Computed values

## LiH₂PO₂ (space group C2/m)
r2SCAN+rVV10 results
shortest H–P bond length: 1.41 Å
shortest P–O bond length: 1.51 Å
shortest Li–O bond length: 1.92 Å

## K₄Cu₃O₆ (space group C2/m)
r²SCAN results
magnetic polarization J: 0.054 T
P(E_F): 100 %

## CuAuAl₂Se₄ (space group I4̄), pressure: 2 GPa
HSEsol results
calculated E_g (direct): 1.790 eV

## Ti₄HfSiN₂ (space group P6̄m2)
r²SCAN results
volume: 13.5 Å3/atom

## FeGaGe (space group F4̄3m)
HSE06 results
remark: doubtful: a missing or small moment may come from starting with too little spin, or none
volume: 14.6 Å3/atom

## LiVN2 (space group Pna21)
r²SCAN results
electron band mass: 1.40 m₀

## Ba₂MgSe₃ (space group Pnma), 300 K
r2SCAN+rVV10 results
phonon frequency below which 50% of the heat is carried for a grain size of 100 nm: 48 cm^-1
phonon frequency below which 90% of the heat is carried for a grain size of 100 nm: 104 cm^-1

## lautite (CuAsS) (space group Pnma)
r²SCAN results
average phonon frequency ⟨ω⟩: 190 cm^-1
Debye temperature from the mean phonon frequency: 364 K
max. phononic bandgap width: 28 cm^-1
zero-point energy (ZPE): 35.3 meV atom⁻¹
constant-volume specific heat capacity at 298 K: 0.403 kJ/(kg K)

## Rb4LiI5 (space group R-3m)
r2SCAN shifted to the HSE06 gap + spin-orbit coupling results
static refractive index n(0): 1.75
electronic contribution to the dielectric constant: 3.07
index of refraction at 589 nm: 1.79
birefringence in the long-wavelength limit: 0.007
Δn at 589 nm: 0.007
Abbe number V_d: 25

## Y6GeP2S3 (space group C2/m)
r²SCAN results
shortest Y–P bond length: 2.78 Å
shortest Y–Ge bond length: 2.81 Å
shortest Y–S bond length: 2.83 Å

## PuHfF₇ (space group P2₁)
r2SCAN shifted to the HSE06 gap results
optical absorption edge at 1 μm⁻¹ (direct transitions only): 3.85 eV
calculated optical absorption onset relative to E_g: 0.17 eV
optical absorption edge at 10 μm⁻¹ (direct transitions only): 7.25 eV
direct-transition absorption coefficient α(589 nm): 0.00 per μm
ideal PCE at 0.5 μm absorber thickness (direct transitions only): 0.2 %

## pyroxene-type BiGaO₃, (001) slab, slab thickness = 9.9 Å
HISS results
calculated E_g: 3.40 eV